DFT results

Crystal  Space group  System  Functional  Result
Eu₃BeO₅ (europium beryllium oxide)  Pnma  -  DFT (r2SCAN)  mean net atomic charge of Eu from Bader analysis 1.90 e; mean net atomic charge of Be from Bader analysis 1.74 e; mean net atomic charge of O from Bader analysis -1.49 e
V2WO8  P1  P1 order with 75% unlike pairs  DFT-PBEsol  hole effective mass (harmonic mean over directions) 2.085 m_0; energy per atom referenced to the Cm-ordered phase with 20% unlike pairs 6.068 meV/atom